First-principles data

According to r2SCAN+U, monoclinic Tl$_{4}$AcNp$_{3}$O$_{12}$ (C2/m, no. 12) has an electrons per atom (filled shells, O 2p) of 4.6 and a band centre from the valence band top (filled shells, O 2p) of -2.64 eV.

According to DFT (r2SCAN), cubic Nb$_{6}$RhGa (Pm$\bar{3}$, no. 200) has an electrons per atom (filled shells, Nb 4d) of 4.2, a band centre from the Fermi level (filled shells, Nb 4d) of -2.23 eV, an electrons per atom (filled shells, Rh 4d) of 8.1, a band centre from the Fermi level (filled shells, Rh 4d) of -3.42 eV, an electrons per atom (filled shells, Ga 4s) of 1.0 and a band centre from the Fermi level (filled shells, Ga 4s) of -7.34 eV.